Formula  Symmetry  Theory  Remark  Magnetic moment per formula unit [μB]
hexagonal SnHgCs2  No. 194  r2SCAN meta-GGA  -  0.00
orthorhombic LuLaTe3  No. 63  r2SCAN+rVV10  -  0.00
rhombohedral GdI3  No. 148  r2SCAN+rVV10  -  0.00
monoclinic HfLi2O3  No. 15  r2SCAN0  -  0.00
orthorhombic NbCr3Ta2C6  No. 47  DFT-LDA  another spin order may be lower  4.76
tetragonal Al2La8Ba2O2N3  No. 123  r2SCAN meta-GGA  -  0.00
hexagonal ZnGdSi  No. 187  r2SCAN meta-GGA  the magnetic order is undecided  7.39
O3-TiNaO2  -  r2SCAN+U+rVV10  -  0.00
orthorhombic TlP  No. 19  r2SCAN meta-GGA  -  0.00
trigonal Ti9C6Bi2  No. 162  r2SCAN meta-GGA  -  0.00
monoclinic Tl2SiTe4  No. 14  r2SCAN+rVV10  -  0.00
rhombohedral ZnCoO3  No. 148  DFT (PBEsol)  another spin order may be lower  1.0
NaSn2P2  R-3m  r2SCAN meta-GGA  -  0.00
monoclinic SnHgAg2Te2Se2  No. 5  r2SCAN+rVV10  -  0.00
orthorhombic CdV4O10  No. 38  HSE12  another spin order may be lower  2.00
C4H4O4N4  Pna21  r2SCAN+rVV10  -  0.00
hexagonal Ti3MgC2  No. 194  r2SCAN meta-GGA  -  0.00
triclinic WTlH2Cl8  No. 2  r2SCAN+U+rVV10  -  1.00
monoclinic GaInMg8Li2O12  No. 12  r2SCAN+rVV10  -  0.00
trigonal Ce2O2S  No. 164  mTASK  -  2.0
RbCrSe2  C2/c  HSE06 hybrid DFT  -  0.00
triclinic Nb6AlSc4CoO24  No. 2  r2SCAN meta-GGA  -  0.00
cubic LaCaN  No. 216  r2SCAN+rVV10  -  1.27
orthorhombic MoGeO4  No. 65  DFT (PBEsol)  -  0.00
SbCl3  Pnma  r2SCAN+D3  -  0.00
rhombohedral CuGaInO4  No. 160  PBE+D3(BJ)  -  1.01
trigonal Pd5CaC3  No. 147  r2SCAN meta-GGA  the magnetic order is undecided  0.4
NiSb2  I4/mcm  r2SCAN meta-GGA  -  0.00
monoclinic Ni5Fe3  No. 10  LDA (VWN)  another spin order may be lower  10.22
rutile MoO2  P42/mnm  vdW-DF2  -  1.96
Ba2SiAs4  I-42d  r2SCAN meta-GGA  -  0.00
monoclinic V2ZnMgF10  No. 5  LAK  another spin order may be lower  4.00